monoclinic La4Y2O9 (C2/m) by derived from the RPA on formation and cohesion (on r²SCAN's orbitals) → ΔEf per O atom (RPA) -6.15 eV